Computed values

Compound	Space group	Theory	Remark	Result
C2CsKPd	P3m1, trigonal	r2SCAN	-	unit cell volume 135.2 Å³; number of formula units Z 1
Sr2NiNbO6	I4/m	r2SCAN	-	volume of the unit cell 239.6 Å³; number of atoms in the cell 20
LuIrAl	P-62m	PBEsol	-	volume of the unit cell 161.6 Å³; number of atoms in the cell 9; volume per atom 17.95 Å³
BNaO4Si	I-4, tetragonal	r2SCAN	-	unit-cell volume 149.4 Å³; number of formula units Z 2; volume per atom 10.67 Å³
AsCuMg	P4/nmm, tetragonal	r2SCAN	-	unit cell volume 98.28 Å³; number of atoms in the cell 6
LiBrO3·H2O	P1, triclinic	rev-vdW-DF2	-	unit-cell volume 93.76 Å³; number of atoms in the cell 8
AgGa3Mg6	P2_1/m, monoclinic	r2SCAN	-	unit cell volume (Z = 2) 380.0 Å³; volume per atom 19.00 Å³
Cu2InS3ScTe	P1, triclinic	HISS	-	conventional cell volume 184.6 Å³; number of formula units Z 1
As2Bi2CdHg	Pm, monoclinic	AM05	-	unit cell volume 152.4 Å³; number of formula units Z 1
Hf2N4NbTi	R3m, rhombohedral	MACE-MPA-0 (machine-learned potential)	-	unit cell volume (hexagonal axes) 263.6 Å³; number of atoms in the cell 24
GaO6Y3	Cmc2_1, orthorhombic	r2SCAN	-	unit-cell volume (Z = 4) 530.4 Å³; volume per atom 13.26 Å³
BaO2PTa	P4/mmm, tetragonal	PBEsol	-	volume of the unit cell (5 atoms) 84.45 Å³
PPdRh	Pnma, orthorhombic	r2SCAN	-	unit cell volume 165.5 Å³; number of atoms in the cell 12
Al2As2GaP	Imm2, orthorhombic	LDA	-	volume of the conventional unit cell (12 atoms) 258.8 Å³
MoRuNi2	C2/m	r2SCAN	-	cell volume (8 atoms) 99.44 Å³; volume per atom 12.43 Å³
Pd2AgSn	Fm-3m	SCAN	-	cell volume 263.9 Å³; number of formula units Z 4
Ag2Al2MgSr	C2/m, monoclinic	r2SCAN	-	unit cell volume (Z = 2) 269.5 Å³
Al4NiY3	Im-3m, cubic	PET-OMAD-S (machine-learned potential)	-	unit cell volume 324.8 Å³; number of formula units Z 2; volume per atom 20.30 Å³
Hf9N24Ta7	R-3, rhombohedral	r2SCAN	-	unit cell volume (hexagonal axes) 1465 Å³; number of atoms in the cell 120
AlGa2Sb3	P3m1, trigonal	PBE	-	cell volume V 180.5 Å³; number of atoms in the cell 6
MgNiO8Ti3	R-3m, rhombohedral	r2SCAN+U	-	unit-cell volume (hexagonal axes, Z = 3) 443.0 Å³
MoW7	P4/mmm, tetragonal	GFN1-xTB (tight binding)	-	unit cell volume 137.7 Å³; number of formula units Z 1; volume per atom 17.21 Å³
MgS4Zn3	P3m1, trigonal	PET-OMat-S (machine-learned potential)	-	conventional cell volume (8 atoms) 167.3 Å³
CaMnO2	P4/mmm	r2SCAN	not the ground state	unit cell volume 48.57 Å³; number of atoms in the cell 4